Q: What does DFT-PBE give for AgLiNb2O6 in R3?
A: The cell volume (hexagonal axes) is 359.2 Å³ and the number of atoms in the cell is 30.

Q: What does DFT-PBE give for gamma-copper(I) bromide?
A: The cell volume (8 atoms) is 187.5 Å³ and the volume per atom is 23.44 Å³.

Q: What does rev-vdW-DF2 give for Mo1 Se10 Sn2 Zr2 in P3m1, no. 156?
A: The cell volume (15 atoms) is 368.2 Å³ and the volume per atom is 24.55 Å³.

Task: estimate the DFT-PBE result for Hg1 Pb2 S3 in Immm, no. 71.
Answer: cell volume 303.1 Å³ and number of atoms in the cell 12

Task: estimate the DFT (LDA) result for Pd1 Sc1 Sn1 in F4̄3m, no. 216.
Answer: cell volume 245.4 Å³ and number of atoms in the cell 12

Task: estimate the DFT-r2SCAN result for Cd2 Nb5 in I4/mmm, no. 139.
Answer: cell volume 265.2 Å³ and number of formula units Z 2

Q: What does DFT-HSE06 give for Al3 Pt1 Ta2 in R3̄m, no. 166?
A: The cell volume (hexagonal axes, Z = 3) is 277.5 Å³.

Q: What does PET-MAD-S 1.6 (machine-learned potential) give for C6 Si1 Sn7 in R3m, no. 160?
A: The cell volume (hexagonal axes) is 784.5 Å³ and the number of formula units Z is 3.

Q: What does PET-MAD-S 1.6+D3(BJ) (machine-learned potential) give for indium monotelluride in C2/m, no. 12 (remark: doubtful: it relaxed to a cell whose proportions differ from the given one's by over 8%)?
A: The cell volume is 259.2 Å³ and the number of formula units Z is 4.

Task: estimate the DFT-r2SCAN result for Ag1 Co1 Se4 in P2/m, no. 10.
Answer: cell volume 124.2 Å³ and number of formula units Z 1

Q: What does DFT-r2SCAN give for Ba1 Ca1 O9 Sr2 Ta2 in P3̄m1, no. 164?
A: The cell volume is 213.5 Å³ and the number of atoms in the cell is 15.

Task: estimate the DFT-r2SCAN result for Ga4 Ho1 Pd1 in Cmcm, no. 63.
Answer: cell volume 427.9 Å³ and number of formula units Z 4